ordered Ti₀.₅Zr₀.₅O₂ [I4̄m2, no. 119] by DFT (PBE) → unit cell volume (12 atoms) 157.3 Å³
ScHAt₂ [P6₃/mmc, no. 194] by PET-MAD-S 1.6+D3(BJ) (machine-learned potential) → unit cell volume 200.1 Å³, number of formula units Z 2
PbAu₄Ca₅ [P4/mmm, no. 123] by SevenNet-0 (machine-learned potential) → cell volume (Z = 1) 255.9 Å³
PbThLaSb [R3m, no. 160] by r2SCAN meta-GGA → volume of the unit cell (hexagonal axes, 12 atoms) 415.1 Å³
ordered AlP₀.₇₅As₀.₂₅ [R3̄m, no. 166] by MACE-MPA-0 (machine-learned potential) → unit-cell volume (hexagonal axes, 24 atoms) 401.3 Å³
ordered Ge₁.₅Si₁.₅P₄ [Pm, no. 6] by DFT (PBEsol) → volume of the unit cell 294.5 Å³, number of atoms in the cell 14
Ca2CoTeO6 [P21/c] by r²SCAN+rVV10 → cell volume V 232.4 Å³, number of formula units Z 2
AuNa₄K [I4/mcm, no. 140] by r2SCAN meta-GGA → unit-cell volume (24 atoms) 941.3 Å³, volume per atom 39.22 Å³
LiTa3O8 [C2/c] by r2SCAN meta-GGA → unit cell volume 550.1 Å³, number of formula units Z 4
β-GaAgO₂ by r²SCAN+rVV10 → volume of the conventional unit cell (Z = 4) 214.4 Å³
KCs₂Sb [F4̄3m, no. 216] by HSEsol → cell volume V (Z = 4) 682.6 Å³, volume per atom 42.66 Å³
L10 AgAu [P4/mmm] by DFT (PBE) → cell volume 35.54 Å³, number of atoms in the cell 2
VTaO₅ [Cmcm, no. 63] by PET-OMAD-S (machine-learned potential) → volume of the conventional unit cell 447.6 Å³, number of atoms in the cell 28, volume per atom 15.99 Å³
SnSi₃C₂Ge₂ [Cm, no. 8] by r2SCAN meta-GGA → volume of the conventional unit cell 263.4 Å³, number of formula units Z 2
ScHgAgI₆ [P312, no. 149] by r²SCAN+rVV10 → volume of the unit cell (9 atoms) 319.5 Å³, volume per atom 35.50 Å³
Au₂AgNa₃C₆ [C2/m, no. 12] by HSEsol → cell volume (24 atoms) 433.2 Å³, volume per atom 18.05 Å³
CdFr₂H₄ [I4/mmm, no. 139] by HSE06 hybrid DFT → unit-cell volume 305.1 Å³, number of atoms in the cell 14
α-quartz-type GaAsO4 [P3121] by r2SCAN meta-GGA → cell volume V 247.9 Å³, number of formula units Z 3
Nd2Co5B4 [Fmmm] by r2SCAN meta-GGA → unit cell volume 516.1 Å³, number of formula units Z 4, volume per atom 11.73 Å³
PbTiScN [P6₃mc, no. 186] by MACE-MPA-0 (machine-learned potential) → volume of the unit cell 132.3 Å³, number of formula units Z 2, volume per atom 16.53 Å³
NaCuHfSeS2 [Cmcm] by r2SCAN meta-GGA → volume of the conventional unit cell 489.8 Å³, number of atoms in the cell 24, volume per atom 20.41 Å³
Ga₅PSb₄ [Imm2, no. 44] by r2SCAN meta-GGA → unit cell volume 538.2 Å³, number of formula units Z 2
diamond cubic Si [Fd3̄m, no. 227] by DFT-LDA → volume of the unit cell 158.0 Å³, number of atoms in the cell 8
β-Al2TiO5 [Cmcm] by r2SCAN meta-GGA → cell volume 324.2 Å³, number of atoms in the cell 32
ScNaK₂As₂ [Ibam, no. 72] by HSEsol → volume of the conventional unit cell 689.5 Å³, number of formula units Z 4
Cr₄TaZr [F4̄3m, no. 216] by r2SCAN meta-GGA → unit cell volume (Z = 4) 342.7 Å³
SbBP₂ [P3m1, no. 156] by HSEsol → cell volume V 148.0 Å³, number of atoms in the cell 8
Nb₃As₂S₂ [P6₃/mmc, no. 194] by r2SCAN meta-GGA → volume of the unit cell 260.3 Å³, number of formula units Z 2, volume per atom 18.59 Å³
Ca2Cu4Te3Se [Cm] by HSE06 hybrid DFT → cell volume V 463.3 Å³, number of formula units Z 2, volume per atom 23.17 Å³
Sn₃IrRh₂ [Amm2, no. 38] by r2SCAN meta-GGA → cell volume 235.3 Å³, number of atoms in the cell 12, volume per atom 19.61 Å³
Sn₂ZnCdO₆ [R3, no. 146] by DFT (PBEsol) → unit-cell volume (hexagonal axes) 364.2 Å³, number of formula units Z 3
HfMgGd₂O₆ [P2₁/c, no. 14] by r²SCANh → unit-cell volume 246.0 Å³, number of atoms in the cell 20